## AlAgPtRh [F-43m]
PBEsol+DMFT results
γel: 5.492 mJ/(mol K²)

## CsYZnSe3 [Cmcm]
r2SCAN+rVV10 results
heat capacity Cv at 50 K: 64.8 J/(mol K)
heat capacity Cv at 100 K: 112.2 J/(mol K)
heat capacity Cv at 200 K: 138.0 J/(mol K)
heat capacity Cv at 298 K: 144.0 J/(mol K)
heat capacity Cv at 600 K: 148.2 J/(mol K)
heat capacity Cv at 1000 K: 149.4 J/(mol K)

## TaTiBa₂O₆ [Fm-3m]
PET-OMAD-S (machine-learned potential) results
lowest zone-center optical phonon frequency (negative if imaginary): 120.2 cm-1
directionally averaged linear coefficient of thermal expansion (CTE) at 300 K: 8.182 ppm/°C
mean Gruneisen parameter ⟨γ⟩ (300 K): 1.603
Cp at 300 K: 206.3 J/(mol K)
entropy S at T = 298.15 K: 218.4 J/(mol K)

## TiHf₂Se₆ [P-3m1], constrained to the Hf₂TiS₆ lattice
PBEsol+DMFT results
γel: 2.034 mJ/(mol K²)